Simulation summary

Q: What does Boltzmann equation in r²SCAN+U give for Ni34Zr3O40 in I4/mmm?
A: The mean fractional linewidth ⟨Γ/ω⟩ at T = 300 K from the r2SCAN+U phonon Boltzmann equation is 2.07 %.